Simulation summary

| Formula | Symmetry | Theory | Result |
|---|---|---|---|
| Hf2TeO6 | P-31m, trigonal | r2SCAN+rVV10 | cell volume 114.8 Å³; number of atoms in the cell 9; volume per atom 12.76 Å³ |
| Mn2Co3Al | Cmmm, orthorhombic | MACE-MPA-0 (machine-learned potential) | cell volume 141.6 Å³; number of formula units Z 2 |
| NbAl5 | P6_322, hexagonal | PBE | cell volume 196.3 Å³; number of atoms in the cell 12 |
| Zr3V3Au2 | R32, rhombohedral | r2SCAN+D3(BJ) | cell volume (hexagonal axes) 414.4 Å³; number of atoms in the cell 24 |